DFT results

According to r2SCAN+rVV10, CsKSe (Pnma) has a K quadrupolar coupling constant C_Q (absolute value) of 1.03 MHz, a max. NQR freq. (K) of 0.537 MHz, an electric field gradient (EFG) V_zz at selenium nuclei of 0.78 ×10²¹ V/m² and a Se quadrupolar asymmetry parameter η_Q of 0.34.
According to DFT-r2SCAN, orthorhombic ScZrPtGa (Amm2) has a Zr quadrupolar coupling constant C_Q (absolute value) of 18.6 MHz, a max. NQR freq. (Zr) of 5.58 MHz, an electric field gradient (EFG) V_zz at gallium nuclei of 4.69 ×10²¹ V/m², a Ga quadrupolar asymmetry parameter η_Q of 0.13, a Ga quadrupolar coupling constant C_Q (absolute value) of 19.4 MHz and a max. NQR freq. (Ga) of 9.72 MHz.
At the r2SCAN+rVV10 level, trigonal CsYZnCl6 (P312) shows a Cl quadrupolar coupling constant C_Q (absolute value) of 11.1 MHz and a max. NQR freq. (Cl) of 6.33 MHz.
According to r2SCAN+rVV10, RbTiIBr4 (C2/m) has a Ti quadrupolar coupling constant C_Q (absolute value) of 12.8 MHz, a max. NQR freq. (Ti) of 2.52 MHz, an electric field gradient (EFG) V_zz at iodine nuclei of 30.5 ×10²¹ V/m², an I quadrupolar asymmetry parameter η_Q of 0.41, an I quadrupolar coupling constant C_Q (absolute value) of 507 MHz and a max. NQR freq. (I) of 147 MHz.
According to DFT-r2SCAN, tetragonal SrNiIrAs2 (I-4m2) has a Ni quadrupolar coupling constant C_Q (absolute value) of 11.3 MHz, a max. NQR freq. (Ni) of 5.66 MHz, an As quadrupolar asymmetry parameter η_Q of 0.98, an As quadrupolar coupling constant C_Q (absolute value) of 7.25 MHz and a max. NQR freq. (As) of 4.17 MHz.
At the DFT-r2SCAN level, orthorhombic TiMo2Ge6 (C222) shows a Mo quadrupolar coupling constant C_Q (absolute value) of 0.608 MHz and a max. NQR freq. (Mo) of 0.162 MHz.
According to DFT-r2SCAN, orthorhombic Hf6ZrTi (Amm2) has a Ti quadrupolar coupling constant C_Q (absolute value) of 9.59 MHz and a max. NQR freq. (Ti) of 2.05 MHz.
According to DFT-r2SCAN, tetragonal LaTiRh (P4/nmm) has a Ti quadrupolar coupling constant C_Q (absolute value) of 20.2 MHz, a max. NQR freq. (Ti) of 4.33 MHz, an electric field gradient (EFG) V_zz at rhodium nuclei of 3.68 ×10²¹ V/m² and a Rh quadrupolar asymmetry parameter η_Q of 0.00.